Simulation summary

Formula & Symmetry & Case & experiment & Theory & Remark & Result \\
\hline
monoclinic Ca2Pb3O8 & C2/m, #12 & - & - & HISS & - & calculated direct gap Eg,dir 3.271 eV \\
rhombohedral Zn3In2Se6 & R3, #146 & - & - & r²SCAN+rVV10 & - & Zn–Se nearest-neighbor distance 2.39 Å; In–Se nearest-neighbor distance 2.58 Å \\
orthorhombic YNbFe10 & Pmmm, #47 & - & - & r²SCAN+SOC & - & mL(Nb) with spins along the c direction -0.029 μB; Y orbital magnetic moment (spin quantization axis along b) -0.002 μB; Nb orbital magnetic moment (spin quantization axis along b) -0.030 μB \\
monoclinic Sc3ZrRu4 & C2/m, #12 & - & - & HSE06 & - & calculated E_gap 0.0 eV \\
cubic La3ZnO(110) surface & Pm-3m, #221 & - & - & r²SCAN+rVV10 & - & electron work function 2.6 eV \\
tetragonal BaCaLaNbO6 & I-4, #82 & - & - & BEEF-vdW & doubtful & electron effective mass 1.76 m₀ \\
orthorhombic thallium tetrathiophosphate & Pnma, #62 & - & band gap = 2.0 eV (from S K emission and absorption edges, error 0.2 eV, X-ray emission and absorption) & HSEsol & - & calculated minimum direct energy gap 2.64 eV \\
trigonal CaAgAlF6 & P-31c, #163 & mobile holes (h⁺) & - & r²SCAN+SOC & The holes are so heavy that they may hop rather than move in bands, which the calculation assumes & Seebeck coefficient S at T = 300 K and doping concentration 1e+18 cm⁻³ 813 μV K⁻¹; Seebeck coefficient S at T = 300 K and doping concentration 1e+19 cm⁻³ 615 μV K⁻¹; Seebeck coefficient S at T = 300 K and doping concentration 1e+20 cm⁻³ 416 μV K⁻¹; Seebeck coefficient S at T = 300 K and doping concentration 1e+21 cm⁻³ 217 μV K⁻¹ \\
hexagonal Nb4B2SnTe & P-6m2, #187 & uniaxially strained by -2.4% along [11-20] & - & r²SCAN+SOC & - & calculated E_gap 0.0 eV \\
monoclinic SrGeN2 & C2/c, #15 & - & - & r2SCAN & - & root mean square displacement (RMSD) of N along the crystallographic a axis at 298 K 0.081 Å; r.m.s. amplitude of vibration of nitrogen parallel to the b axis at 298 K 0.081 Å; rms vibrational amplitude of nitrogen in the c direction at 298 K 0.073 Å \\
mullite-type Bi2Fe4O9 & - & - & - & r²SCAN+U & - & formation enthalpy -1.6 eV/atom \\
tetragonal ScPd6As & P4/mmm, #123 & - & - & r2SCAN & - & scandium 3d density of states at the Fermi energy per eV per scandium atom 0.17; palladium 4d density of states at the Fermi energy per eV per palladium atom 0.21; arsenic 4s density of states at the Fermi energy per eV per arsenic atom 0.018; arsenic 4p density of states at the Fermi energy per eV per arsenic atom 0.50 \\
orthorhombic La2CuSnS5 & Cmc21, #36 & - & - & r2SCAN & - & cell volume per atom 22 Å3/atom \\
MnAu4Bi & P4/mmm & - & - & r2SCAN & - & ħω_p 6.07 eV; Fermi velocity vF (rms) 9.43 ×10⁵ m/s; resistivity–mean free path product (ρλ) 13.2 ×10⁻¹⁶ Ω m²; minimum plasma frequency 5.33 eV; plasma frequency along the direction where it is highest 6.41 eV; ρλ product along the best axis 11.8 ×10⁻¹⁶ Ω m² \\
tetragonal Na5Er4Si4O16F & I-4, #82 & - & - & r2SCAN & - & square root of the per-axis mean-square displacement (MSD) of Na at 298 K 0.122 Å; square root of the per-axis mean-square displacement (MSD) of Er at 298 K 0.065 Å; square root of the per-axis mean-square displacement (MSD) of Si at 298 K 0.064 Å; square root of the per-axis mean-square displacement (MSD) of O at 298 K 0.087 Å; square root of the per-axis mean-square displacement (MSD) of F at 298 K 0.098 Å \\
tetragonal BaFeCoP2 & I-4m2, #119 & - & - & r²SCAN+rVV10 & - & N(E) within ~0.4 eV of EF 0.467 states/eV per atom \\
tetragonal CSi9 & I-4, #82 & - & - & PBEsol & - & directional harmonic mean hole mass ⟨1/mh*⟩⁻¹ 0.351 m₀; polycrystalline shear modulus in the Voigt-Reuss-Hill approximation 72.17 GPa; aggregate Young's modulus Y (VRH) 177.4 GPa; C11 190.3 GPa; C12 60.35 GPa \\
MgHfIrTl & F-43m & - & - & PET-OMAD-S (machine-learned potential) & without LO-TO splitting & highest-frequency Γ mode without LO–TO splitting 271 1/cm \\
melt-quenched amorphous Se0.317Ge0.3Te0.293Sb0.09 & - & - & - & a learned potential & - & mass per unit volume 4.945 g/cm^3; number density (ρN) 31.298 atoms/nm³; average number of nearest neighbors per atom 2.773 \\
cubic GaAs(111)A with a rhombohedral Sb2TeSe2(0001) overlayer, coincidence cell 2 & - & - & - & r²SCAN+rVV10 with HSE06 band edges & - & VBO (Sb2TeSe2 relative to GaAs) -0.785 eV; CBO (Sb2TeSe2 relative to GaAs) -1.59 eV \\
orthorhombic Ba2Ni3As4 & Fmmm, #69 & - & - & r2SCAN & - & stiffness coefficient c44 4.5 GPa; stiffness coefficient c55 25.3 GPa; stiffness coefficient c66 24.6 GPa \\
orthorhombic yttrium monocarbide & Cmcm, #63 & cell parameters taken from YB & - & HSE06 & - & minimum optical phonon frequency ω_min at the Γ point (imaginary modes negative) -615.1 1/cm \\
amorphous Ge60Ta40 oxide & - & - & - & r²SCAN+rVV10 & a learned potential made the glass; this method failed its lab check; its conductivities tend to be low & vibrational thermal conductivity at 600 K in the Allen–Feldman model 0.668 W m-1 K-1 \\
Zr2Pd2InSb & I-42d & - & - & r2SCAN & - & square root of the per-axis mean-square displacement (MSD) of Zr at 0 K 0.035 Å; square root of the per-axis mean-square displacement (MSD) of Pd at 0 K 0.035 Å; square root of the per-axis mean-square displacement (MSD) of In at 0 K 0.035 Å; square root of the per-axis mean-square displacement (MSD) of Sb at 0 K 0.034 Å \\